Simulation summary

TiZnIn2 (P4/mmm) | PBEsol+DMFT | maximum long-time d-shell magnetic moment in the paramagnetic phase: 0.160 Bohr magnetons | maximum short-time (τ = 0) d-shell moment: 1.704 Bohr magnetons | quasi-particle mass in units of the bare band mass: 1.187
lithium niobite (LiNbO₂), Mn_Li, 5.56% Mn-doped | PBEsol+DMFT | maximum long-time d-shell magnetic moment in the paramagnetic phase: 4.783 Bohr magnetons | maximum short-time (τ = 0) d-shell moment: 4.806 Bohr magnetons
trigonal Pt₂RhIr₃ (#156) | PBEsol+DMFT (remark: doubtful: the result may have an error that comes from the set-up or the analysis) | maximum long-time d-shell magnetic moment in the paramagnetic phase: 0.217 Bohr magnetons | maximum short-time (τ = 0) d-shell moment: 1.312 Bohr magnetons | quasi-particle mass in units of the bare band mass: 1.064
tetragonal C₁₂H₃₆Br₂P₄Tc (#121), under an applied pressure of 3 GPa | PBEsol+DMFT | maximum long-time d-shell magnetic moment in the paramagnetic phase: 0.913 Bohr magnetons | maximum short-time (τ = 0) d-shell moment: 1.590 Bohr magnetons
tetragonal dimanganese boride (Mn₂B) (#140) | PBEsol+DMFT | maximum long-time d-shell magnetic moment in the paramagnetic phase: 0.352 Bohr magnetons | maximum short-time (τ = 0) d-shell moment: 1.979 Bohr magnetons | quasi-particle mass in units of the bare band mass: 1.473
tetragonal NbTaGeSi₃ (#99) | PBEsol+DMFT | maximum long-time d-shell magnetic moment in the paramagnetic phase: 0.000 Bohr magnetons | maximum short-time (τ = 0) d-shell moment: 1.723 Bohr magnetons | quasi-particle mass in units of the bare band mass: 1.036
Zr4Co7Ge6 (Im-3m), Pb substituting for Ge, 1 in 12 | PBEsol+DMFT | maximum long-time d-shell magnetic moment in the paramagnetic phase: 0.192 Bohr magnetons | maximum short-time (τ = 0) d-shell moment: 1.443 Bohr magnetons
orthorhombic Ti₂HfN (#65) | PBEsol+DMFT | maximum long-time d-shell magnetic moment in the paramagnetic phase: 0.041 Bohr magnetons | maximum short-time (τ = 0) d-shell moment: 1.573 Bohr magnetons | quasi-particle mass in units of the bare band mass: 1.120
monoclinic Ni₅S (#12) | PBEsol+DMFT | maximum long-time d-shell magnetic moment in the paramagnetic phase: 0.181 Bohr magnetons | maximum short-time (τ = 0) d-shell moment: 1.019 Bohr magnetons | quasi-particle mass in units of the bare band mass: 1.711
trirutile VTa₂O₆, +2% biaxial strain in (100), no Poisson relaxation | PBEsol+DMFT (remark: not the ground state) | maximum long-time d-shell magnetic moment in the paramagnetic phase: 2.922 Bohr magnetons | maximum short-time (τ = 0) d-shell moment: 3.011 Bohr magnetons
ScCo4Au (F-43m) | PBEsol+DMFT | maximum long-time d-shell magnetic moment in the paramagnetic phase: 0.813 Bohr magnetons | maximum short-time (τ = 0) d-shell moment: 1.587 Bohr magnetons
trigonal Mo₂STe₃ (#156) | PBEsol+DMFT | maximum long-time d-shell magnetic moment in the paramagnetic phase: 0.078 Bohr magnetons | maximum short-time (τ = 0) d-shell moment: 1.786 Bohr magnetons | quasi-particle mass in units of the bare band mass: 1.120